Simulation summary

## BaAgScSe3 (P2_1/m), Ba monovacancy
r2SCAN+rVV10 with HSE06 band edges results
trap level Et − Ev (0/-1): 0.03 eV
trap depth Ec − Et (0/-1): 1.39 eV
trap level Et − Ev (-1/-2): 0.11 eV
trap depth Ec − Et (-1/-2): 1.30 eV

## Sr3O(CO4) (I4/mcm), O monovacancy, Wyckoff position 16l (0.12, 0.62, 0.33)
hybrid DFT (HSE06) results
trap level Et − Ev (+2/0): 3.43 eV
trap depth Ec − Et (+2/0): 3.15 eV
trap level Et − Ev (0/-1): 5.81 eV
trap depth Ec − Et (0/-1): 0.77 eV

## germanium-oxygen glass (33.3 at.% Ge and 66.7 at.% O), Ta-on-Ge substitution, site average
hybrid DFT (HSE06) results
remark: this method failed its lab check; a learned potential made the glass; the carrier often lies away from the defect
trap level Et − Ev (+1/0): 4.74 eV
trap depth Ec − Et (+1/0): 0.48 eV
trap level Et − Ev (0/-1): 4.02 eV
trap depth Ec − Et (0/-1): 1.21 eV
trap level Et − Ev (+1/-1): 4.38 eV
trap depth Ec − Et (+1/-1): 0.85 eV

## C10H12CdN4O4 (P-1), F on O's site, site 2i at 0.13 0.29 0.89
hybrid DFT (HSE06) results
remark: further charges may be stable
trap level Et − Ev (+1/-1): 3.29 eV
trap depth Ec − Et (+1/-1): 1.64 eV

## α-Al2O3, defect pair of a Ga-on-Al substitution and interstitial O
PBE0 results
trap level Et − Ev (+1/0): 1.73 eV
trap level Et − Ev (0/-2): 4.55 eV

## Ruddlesden-Popper Ba2ZrO4 (I4/mmm), Ba monovacancy
r2SCAN with HSE06 band edges results
remark: further charges may be stable
trap level Et − Ev (+2/-1): 0.29 eV
trap depth Ec − Et (+2/-1): 4.31 eV
trap level Et − Ev (-1/-2): 1.06 eV
trap depth Ec − Et (-1/-2): 3.54 eV

## 2H-BaNiO3, Y-on-Ba substitution
r2SCAN with HSE06 band edges results
remark: further charges may be stable
trap level Et − Ev (+1/0): 2.26 eV
trap depth Ec − Et (+1/0): 0.99 eV

## Rb3GePSe7 (P-1), Sb-on-Se substitution, Wyckoff site 2i, x = 0.04, y = 0.93, z = 0.69
hybrid DFT (HSE06) results
trap level Et − Ev (+1/0): 0.98 eV
trap depth Ec − Et (+1/0): 1.52 eV
trap level Et − Ev (0/-1): 1.50 eV
trap depth Ec − Et (0/-1): 1.00 eV